DFT results

## MoTe$_{2}$/ZrS$_{3}$ vdW heterojunction
r2SCAN+rVV10 results
binding energy: 17.4 meV/Å²
spacing: 3.61 Å
interface dipole: -0.0274 eV

## Ag$_{2}$GaAlSe$_{4}$ [I$\bar{4}$, no. 82], Ag$_\text{Ga}$ defect, under the most favorable growth conditions for the defect
r2SCAN+rVV10 with HSE06 band edges results
formation energy with Fermi level at valence band top (charge -1): 1.90 eV
formation energy with Fermi level at valence band top (charge -2): 3.11 eV

## BaYAuTe$_{3}$ [Pnma, no. 62]
r2SCAN+rVV10 shifted to the HSE06 gap results
refractive index at long wavelengths: 2.98
electronic permittivity: 8.88
refractive index at 589 nm: 3.49
birefringence at long wavelengths: 0.081
birefringence at 589 nm: 0.106
onset of direct absorption at 1 per μm: 1.82 eV

## BeZnS$_{2}$ [P3m1, no. 156], -2% uniaxial deformation along [1$\bar{1}$00]
PBEsol0 results
calculated band gap: 4.61 eV

## IBr$_{3}$ [P$\bar{1}$, no. 2], at p = 4 GPa
r2SCAN+D3(BJ) results
remark: doubtful
mean electron mass: 0.26 m_e

## La$_{5}$Ge$_{2}$P$_{2}$ [Cmce, no. 64]
r2SCAN+rVV10 results
net moment: 0.00 μB/atom

## Ba$_{2}$CuInS$_{4}$ [P2$_{1}$, no. 4]
r²SCAN results
calculated least direct gap: 1.66 eV

## K$_{2}$S$_{2}$O$_{7}$ [C2/c, no. 15]
r²SCAN results
quadrupole coupling size (S): 13.3 MHz
highest NQR line (S): 6.65 MHz

## Ti$_{2}$CoAl$_{5}$ [P4/mmm, no. 123], at p = 1.5 GPa
EAM (force field) results
volume: 15.8 Å³/atom

## Co$_{2}$Si(P$_{2}$O$_{7}$)$_{2}$ [C2/c, no. 15]
HSE results
calculated least direct gap: 4.92 eV

## La2OS2 [Pnma]
r²SCAN results
rms displacement at 298 K (S, a): 0.111 Å
rms displacement at 298 K (S, b): 0.094 Å
rms displacement at 298 K (S, c): 0.092 Å

## K$_{2}$Mg$_{2}$SbAs [P4mm, no. 99]
HSE results
calculated least direct gap: 1.79 eV
calculated band gap with spin-orbit coupling: 1.60 eV
calculated least direct gap with spin-orbit coupling: 1.63 eV

## La$_{10}$Sb$_{3}$Te$_{3}$ [P$\bar{6}$2m, no. 189]
r2SCAN+rVV10 results
states at the Fermi level per eV per atom of its element (La 5d): 0.90
states at the Fermi level per eV per atom of its element (La 4f): 0.091
states at the Fermi level per eV per atom of its element (Sb 5s): 0.005
states at the Fermi level per eV per atom of its element (Sb 5p): 0.080
states at the Fermi level per eV per atom of its element (Te 5s): 0.005
states at the Fermi level per eV per atom of its element (Te 5p): 0.059

## Ga$_{5}$PAsSb$_{3}$ [R3m, no. 160], +0.8% (10$\bar{1}$0) biaxial strain
HSE results
volume: 26.3 Å³/atom

## CuVO$_{3}$ (211) [Im$\bar{3}$, no. 204], top layer O, then O and O
r²SCAN results
work function: 5.82 eV

## Rh$_{2}$Pt$_{3}$Cu [P4/mmm, no. 123]
r²SCAN results
states at Fermi level with spin-orbit coupling: 1.10 per eV per atom
cohesive energy with spin-orbit coupling: 5.04 eV/atom